Q: What does r²SCAN+rVV10 give for Fdd2 Ag₂O₃(110) with a P4/mbm YB₄(100) overlayer?
A: The shortest nearest-neighbour distance across the interface is 1.38 angstrom and the interface dipole is -2.76 eV.

Task: estimate the HSE result for orthorhombic In₄Se₃S(010) (space group Pmn2₁) (2 In termination above 2 Se, from the bulk band edges).
Answer: surface electron affinity 3.93 eV

Q: What does r²SCAN give for orthorhombic Ba₆Au₅P (space group Immm)?
A: The Ba 5d projected DOS at the Fermi level (states/eV per Ba atom) is 0.90, the Au 5d projected DOS at the Fermi level (states/eV per Au atom) is 0.041 and the P 3p projected DOS at the Fermi level (states/eV per P atom) is 0.23.

Task: estimate the r²SCAN+rVV10 result for R3̄m BaSiF₆(112̄0) with a P3̄m1 La₂O₃(0001) overlayer.
Answer: work of separation 0.75 J m⁻², shortest nearest-neighbour distance across the interface 2.49 angstrom and interface dipole -0.53 eV